Computed values

[PBEsol] TaMg₂N₃ (Cmc2₁, no. 36): unit-cell volume = 314.8 Å³, number of atoms in the cell = 24, volume per atom = 13.12 Å³
[PBEsol+D3] w-indium nitride: unit cell volume = 62.55 Å³, number of formula units Z = 2
[r2SCAN+rVV10] TiFeTe₂ (Pmna, no. 53): conventional cell volume = 385.9 Å³, number of formula units Z = 4
[r²SCAN] Ca2Au2Pb (P4/mbm): cell volume V (Z = 2) = 249.0 Å³
[LDA] MgCd2ZnO4 (R3m): unit cell volume (hexagonal axes) = 327.1 Å³, number of atoms in the cell = 24, volume per atom = 13.63 Å³
[r²SCAN] Ba6IrO2 (C2/m): unit cell volume (Z = 2) = 668.3 Å³
[r2SCAN+SOC] HfZnCu₂Se₄ (I4̄2m, no. 121): cell volume = 366.6 Å³, number of formula units Z = 2
[r2SCAN+rVV10] Pb₃S₂Se (C2/c, no. 15): unit cell volume = 651.4 Å³, number of formula units Z = 4, volume per atom = 27.14 Å³
[r²SCAN] SnGa₂CdP₄ (P4̄2m, no. 111): cell volume = 181.8 Å³, number of formula units Z = 1
[PBE] gallium phosphide (GaP) (R3̄m, no. 166): volume of the unit cell (hexagonal axes) = 251.9 Å³, number of atoms in the cell = 12
[r2SCAN+rVV10] HgMg₂Sb₂ (P3m1, no. 156): cell volume = 129.9 Å³, number of formula units Z = 1
[r2SCAN+rVV10] Zr2TiS3Cl3 (Pmmn): unit cell volume = 393.1 Å³, number of atoms in the cell = 18
[r2SCAN+rVV10] Cs2Ac2USe6 (C2/m): volume of the conventional unit cell (22 atoms) = 865.7 Å³, volume per atom = 39.35 Å³
[MEAM (force field)] Pt5Cu (Cmmm): unit cell volume (12 atoms) = 175.3 Å³
[PBE] Mo2Re2C3 (P63/mmc): conventional cell volume = 153.2 Å³, number of atoms in the cell = 14, volume per atom = 10.94 Å³
[PW91] zirconium nitride (ZrN) (P6₃/mmc, no. 194): cell volume V (Z = 2) = 48.90 Å³
[MACE-MPA-0 (machine-learned potential)] GaInLi₂O₄ (P2/m, no. 10): unit-cell volume (8 atoms) = 81.84 Å³
[HSE06] lithium scandium bromide (Li₃ScBr₆) (C2, no. 5): unit cell volume (Z = 2) = 513.0 Å³, volume per atom = 25.65 Å³
[r²SCAN] Cr₅B₆ (Cmmm, no. 65): volume of the conventional unit cell = 178.6 Å³, number of formula units Z = 2
[r²SCAN] In₂Rh (Fm3̄m, no. 225): unit cell volume = 252.5 Å³, number of formula units Z = 4
[HSE06] RuSi2 (P4/mmm): volume of the conventional unit cell = 42.21 Å³, number of formula units Z = 1, volume per atom = 14.07 Å³
[r²SCAN] HfCsIO₆ (Imma, no. 74): unit cell volume (36 atoms) = 573.5 Å³
[BEEF-vdW] MgPb3Se2Te2 (Cmmm): cell volume V = 503.6 Å³, number of atoms in the cell = 16
[r²SCAN] HfNb2N3 (P4/mmm): volume of the conventional unit cell (Z = 2) = 132.0 Å³
[HSE06] PtAg₂SrGe (I4mm, no. 107): volume of the unit cell = 215.3 Å³, number of formula units Z = 2, volume per atom = 21.53 Å³
[PBE] Pt₅PdTm₂B₂ (P4mm, no. 99): conventional cell volume = 157.7 Å³, number of formula units Z = 1, volume per atom = 15.77 Å³
[r2SCAN+SOC] WVHfSi₆ (Fmm2, no. 42): cell volume = 503.7 Å³, number of formula units Z = 4
[PBEsol] LaCoAl2 (Cmcm): unit-cell volume (16 atoms) = 292.3 Å³
[r2SCAN+U] NiCu₃O₅ (C2/c, no. 15): unit cell volume = 736.6 Å³, number of formula units Z = 8, volume per atom = 10.23 Å³
[r²SCAN] Ir₂USi₂ (I4/mmm, no. 139): volume of the conventional unit cell (10 atoms) = 165.2 Å³
[MACE-MPA-0 (machine-learned potential)] ScCu2Al (Fm-3m): volume of the unit cell = 239.5 Å³, number of atoms in the cell = 16
[PBE] VTiSi₂ (Pmm2, no. 25): unit cell volume (16 atoms) = 221.3 Å³, volume per atom = 13.83 Å³